DFT (r2SCAN) run on tetragonal Ba₂Pd₄SbAs₃ in P-4m2, #115 finished: real part of the dielectric constant at a wavelength of 633 nm = -5.3, imaginary part of the dielectric function at 633 nm = 7.3
DFT (r2SCAN) run on rhombohedral YbZrAs₂ in R-3m, #166 finished: real part of the dielectric constant at a wavelength of 633 nm = 6.5, imaginary part of the dielectric function at 633 nm = 13
DFT (r2SCAN) run on tetragonal HfRu₅Al₄ in P4/mmm, #123 finished: real part of the dielectric constant at a wavelength of 633 nm = 2.9, imaginary part of the dielectric function at 633 nm = 7.2
DFT (r2SCAN) run on monoclinic Y₆CO₃N₂ in C2/m, #12 finished: real part of the dielectric constant at a wavelength of 633 nm = -0.15, imaginary part of the dielectric function at 633 nm = 0.72
DFT (r2SCAN) run on monoclinic Sr₃In₂Si₄ in C2/m, #12 finished: real part of the dielectric constant at a wavelength of 633 nm = 13, imaginary part of the dielectric function at 633 nm = 18
DFT (r2SCAN) run on tetragonal MgZrTi₂ in P4mm, #99 finished: real part of the dielectric constant at a wavelength of 633 nm = -7.8, imaginary part of the dielectric function at 633 nm = 26
DFT (r2SCAN) run on tetragonal CeNi₂Si₂ in I4/mmm, #139 finished: real part of the dielectric constant at a wavelength of 633 nm = -3.9, imaginary part of the dielectric function at 633 nm = 12
DFT (r2SCAN) run on MgPd7As2 in I4/mmm finished: real part of the dielectric constant at a wavelength of 633 nm = -7.2, imaginary part of the dielectric function at 633 nm = 20
DFT (r2SCAN) run on Ca3Zn3Al in C2/m finished: real part of the dielectric constant at a wavelength of 633 nm = -10, imaginary part of the dielectric function at 633 nm = 12
DFT (r2SCAN) run on MoRh4 in I4/m finished: real part of the dielectric constant at a wavelength of 633 nm = -22, imaginary part of the dielectric function at 633 nm = 43
DFT (r2SCAN) run on Hf5AlPb2 in I4/mcm finished: real part of the dielectric constant at a wavelength of 633 nm = 1.9, imaginary part of the dielectric function at 633 nm = 16
DFT (r2SCAN) run on monoclinic Zn₃Ga₂Sn in C2/m, #12 finished: real part of the dielectric constant at a wavelength of 633 nm = -32, imaginary part of the dielectric function at 633 nm = 28
r2SCAN+rVV10 run on Ba3In2SnBi6 in P-3m1 finished: real part of the dielectric constant at a wavelength of 633 nm = -6.1, imaginary part of the dielectric function at 633 nm = 20
DFT (r2SCAN) run on orthorhombic Ca₂PdPtGe₄ in Amm2, #38 finished: real part of the dielectric constant at a wavelength of 633 nm = 3.0, imaginary part of the dielectric function at 633 nm = 13
DFT (r2SCAN) run on tetragonal FeAl in P4/mmm, #123 finished: real part of the dielectric constant at a wavelength of 633 nm = 2.7, imaginary part of the dielectric function at 633 nm = 14
DFT (r2SCAN) run on cubic Nb₆PtSb in Pm-3, #200 finished: real part of the dielectric constant at a wavelength of 633 nm = -7.4, imaginary part of the dielectric function at 633 nm = 36